1. La2SnO5 (Pnma): DFT-HSE06 M_tot 0.00 μB per formula unit
2. PtCo (Pmma): DFT-r2SCAN total magnetic moment per formula unit 2.55 μB
3. Ni₄YGe (Cmmm): DFT-r2SCAN magnetic moment 0.00 μB/formula unit
4. Al₃NiCo₄ (P4mm): DFT-PBEsol (remark: another spin order may be lower) M_tot 4.84 μB per formula unit
5. Pt₃Ba (I4₁/amd): DFT-r2SCAN magnetic moment per formula unit 0.00 μB
6. GeTi₂O₄ (Fd3̄m): DFT-r2SCAN (remark: another spin order may be lower) total spin moment per formula unit 1.99 μB
7. PtMoS₃Se (Pm): rVV10 total spin moment per formula unit 0.09 μB
8. VMg₂Cl₆ (C2/m): r²SCAN+U+rVV10 total spin moment per formula unit 0.00 μB
9. Cu₅Hf₃ (P4/mmm): DFT-r2SCAN total magnetic moment 0.00 μB/formula unit
10. Ir₂YO₆ (P3̄1m): DFT-r2SCAN total magnetic moment 0.00 μB per formula unit
11. SnK₃S₃ (R3̄): r²SCAN+rVV10 total spin moment per formula unit 0.00 μB
12. FeMoV₂ (F4̄3m): PBEsol+SOC (remark: another spin order may be lower) magnetic moment per formula unit 0.60 μB
13. NiUO4 (Imma): r²SCAN+U+rVV10 total magnetic moment 0.00 μB/formula unit
14. PbAgGd (P6₃/mmc): DFT-PBEsol (remark: another spin order may be lower) magnetic moment 7.28 μB/formula unit
15. Mn₃Sc₂Ge (Ama2): DFT-r2SCAN total magnetic moment per formula unit 0.00 μB
16. PbBrF (P4/nmm): rev-vdW-DF2 net magnetic moment 0.00 μB/formula unit